Calculated properties

DFT-r2SCAN predicts that In$_3$LiSe$_4$ (No. 221) has a D$_{calc}$ of 5.95 g cm⁻³, a formation energy with respect to competing phases of 97 meV atom⁻¹, a cohesive energy of 3.13 eV/atom and a D(E$_F$) of 0.21 per eV per atom.
DFT-PBEsol gives HoAs$_2$O$_4$Cl (No. 123) a D$_{calc}$ of 6.335 g cm⁻³, a mean nearest-neighbour distance of 2.199 angstrom, an a of 3.609 angstrom, a c lattice constant of 8.335 angstrom and an average As-site bond length (4 nearest neighbors) of 2.027 angstrom.
DFT-r2SCAN predicts that ordered Hf$_{0.5}$Zr$_{0.5}$Mo (No. 225) has a D$_{calc}$ of 10.44 g cm⁻³, a formation energy with respect to competing phases of 213 meV atom⁻¹, a cohesive energy of 5.74 eV/atom and a D(E$_F$) of 1.71 per eV per atom.
r²SCAN+rVV10 predicts that amorphous Sn–Zn–Zr–W–O (18.9 at.% Sn, 8 at.% Zn, 4.9 at.% Zr, 3.1 at.% W and 65 at.% O) (remark: a learned potential made the glass) has a material density of 6.258 g cm⁻³, a Young's modulus of 115.871 GPa, an average number of nearest neighbors per cation of 5.560, a mean bond length ⟨d⟩ of 2.048 angstrom and a formation energy of -2.050 eV/atom.
DFT-r2SCAN predicts that Ta$_2$PrSi$_2$C (No. 123) has a D$_{calc}$ of 9.11 g cm⁻³, a formation energy with respect to competing phases of 87 meV atom⁻¹ and a D(E$_F$) of 0.50 per eV per atom.
r²SCAN+rVV10 gives amorphous Si55La36Mg9 oxide (remark: a learned potential made the glass) a material density of 4.13 g cm⁻³.
DFT-r2SCAN predicts that ordered Mg$_{1.5}$Hg$_{0.5}$Ag (No. 123) has a D$_{calc}$ of 7.234 g cm⁻³, a mean nearest-neighbour distance of 2.879 angstrom, an a of 3.335 angstrom, a c lattice constant of 10.10 angstrom and an average Hg-site bond length (8 nearest neighbors) of 2.967 angstrom.
DFT-r2SCAN gives Ta2Mn3Fe (Amm2) a D$_{calc}$ of 11.82 g cm⁻³, a cohesive energy of 5.13 eV/atom and a D(E$_F$) of 0.63 per eV per atom.